TiTa2Se4 (C2/m)
functional: PBEsol
unit-cell volume: 267.0 Å³
number of formula units Z: 2
volume per atom: 19.07 Å³

Ta2ZrTiGe2 (I4mm)
functional: PBEsol
unit cell volume: 210.2 Å³
number of atoms in the cell: 12
volume per atom: 17.52 Å³

corundum-type vanadium sesquioxide (R-3c)
functional: r2SCAN+rVV10
conventional cell volume (hexagonal axes): 294.6 Å³
number of formula units Z: 6

ZnAgCuSiSe2Te2 (C2)
functional: PBEsol
volume of the conventional unit cell (Z = 2): 396.5 Å³

SrCo3 (R-3m)
functional: PBEsol
unit cell volume (hexagonal axes, Z = 3): 214.9 Å³
volume per atom: 17.91 Å³

In5Sb3As2 (C2)
functional: PET-OMAD-S (machine-learned potential)
volume of the unit cell: 638.0 Å³
number of atoms in the cell: 20
volume per atom: 31.90 Å³

TcOF4 (P6_3/m)
functional: r2SCAN+rVV10
unit cell volume: 532.8 Å³
number of formula units Z: 6

Cu3Au-type Ag3Au
functional: OFR2
unit-cell volume: 67.39 Å³
number of atoms in the cell: 4

Cs2NO3I (Pnma)
functional: r2SCAN
unit cell volume (Z = 4): 757.7 Å³

SnHgAg2Te4 (I-42m)
functional: N12
cell volume V (16 atoms): 536.4 Å³

HfZn2SiO6 (R3)
functional: SevenNet-0 (machine-learned potential)
unit cell volume (hexagonal axes): 307.6 Å³
number of formula units Z: 3

CsCd2F5·2H2O (Immm)
functional: r2SCAN+rVV10
volume of the unit cell: 338.8 Å³
number of atoms in the cell: 28
volume per atom: 12.10 Å³